Calculated properties

When BaCaTiO₄ in P2₁/m, no. 11 is calculated with r²SCAN, the bulk modulus (K) is 54.8 GPa. When Ta₁₂NbO₃₃ in C2, no. 5 is calculated with r²SCAN, the bulk modulus (K) is 187 GPa. When BaTa₂Se₆ in P3̄1m, no. 162 is calculated with r2SCAN+rVV10, the bulk modulus (K) is 33.2 GPa. When Ta₅S₈ in C2/m, no. 12 is calculated with r2SCAN+rVV10, the bulk modulus (K) is 66.6 GPa. When AgSc(CO₃)₂ in C2/c, no. 15 is calculated with r²SCAN, the bulk modulus (K) is 69.2 GPa. We ran r²SCAN on Zr4CuC2S in P-6m2 and found that its bulk modulus (K) is 138 GPa. When Co₃Sn₅Ge in C2/m, no. 12 is calculated with r²SCAN, the bulk modulus (K) is 84.7 GPa. When MgNbIrCu in F-43m is calculated with r²SCAN, the bulk modulus (K) is 176 GPa. When Ca₄TiSn₃Si₄O₂₀ in P1̄, no. 2 is calculated with r²SCAN, the bulk modulus (K) is 120 GPa. When Mn₃Si₅ in P4̄n2, no. 118 is calculated with r²SCAN, the bulk modulus (K) is 168 GPa. When Bi₂Te₂S in P2₁/m, no. 11 is calculated with r2SCAN+rVV10, the bulk modulus (K) is 34.0 GPa. We ran r²SCAN on Ba₃Lu₂O₅Te in P4/mmm, no. 123 and found that its bulk modulus (K) is 70.3 GPa.